First-principles data

formula	space group	method	result
Ga4TaNb3O16	C2	DFT-r2SCAN	unit cell volume 511.0 Å³; number of formula units Z 2
Ni₃GeSb	No. 187	DFT-r2SCAN	unit cell volume (Z = 1) 69.45 Å³
Sr₄AgAu₃P₂Sb₂	No. 44	DFT-r2SCAN	unit cell volume 621.5 Å³; number of atoms in the cell 24
KLaHf₂Se₆	No. 123	PET-OMAD-S (machine-learned potential)	unit cell volume (Z = 1) 273.6 Å³